Computed values

As measured, FeNi (Fm-3m) has a saturation magnetisation of 1.6 T (nominal composition, typical value). When FeNi in Pmma is calculated with r2SCAN with spin–orbit coupling, the E_MCA is 0.044 meV per magnetic atom, the anisotropy field is 0.84 T, the dimensionless magnetic hardness (κ) is 0.47, the BH_max limit is 683 kJ/m³ and the spin contribution to the magnetization is 1.86 T.

We ran r2SCAN with spin–orbit coupling on Mg2Ni8SrY in R3m and found that its E_MCA is 0.0002 meV per magnetic atom and its spin contribution to the magnetization is 0.13 T.

We ran r2SCAN with spin–orbit coupling on ordered Ni3Ga0.75Al0.25 in P4/mmm and found that its E_MCA is 0.0003 meV per magnetic atom and its spin contribution to the magnetization is 0.25 T.

We ran r2SCAN with spin–orbit coupling on MnTe4Zr in P2/m and found that its E_MCA is 0.36 meV per magnetic atom, its dimensionless magnetic hardness (κ) is 3.01, its BH_max limit is 9 kJ/m³ and its spin contribution to the magnetization is 0.22 T.

We ran r2SCAN with spin–orbit coupling on AgFePd6 in P4/mmm and found that its E_MCA is -0.23 meV per magnetic atom and its spin contribution to the magnetization is 0.50 T.